Calculated properties

Within r2SCAN, LuZnPO (P4/nmm) is found to have a net moment of 0.00 μB/atom.
Within r2SCAN+D4, AgBiSeBr2 (Cmcm) is found to have a net moment of 0.00 μB/atom.
Within HSEsol, NaNbS2 (#194) is found to have a net moment of 0.00 μB/atom.
Within r2SCAN+rVV10, NaNbN2 (#8) is found to have a net moment of 0.00 μB/atom.
Within r2SCANh, monoclinic ZrMo2O8 (#15) is found to have a net moment of 0.00 μB/atom.
CaBiO2I (#65) was studied in r2SCAN+rVV10, where its net moment equals 0.00 μB/atom.
Within r2SCAN+rVV10, MgAgAs-type LuNiSb is found to have a net moment of 0.00 μB/atom.
Within r2SCAN, Ti4NiH5 (P-4m2) is found to have a net moment of 0.00 μB/atom.
Lu2Au2Sn (#127) was studied in r2SCAN, where its net moment equals 0.00 μB/atom.
Na2PdH5 (#123) was studied in r2SCAN, where its net moment equals 0.00 μB/atom.
Within r2SCAN, MoAu2 (P6/mmm) is found to have a net moment of 0.00 μB/atom.
Within r2SCAN+rVV10, NaOH·2H2O (Cm) is found to have a net moment of 0.00 μB/atom.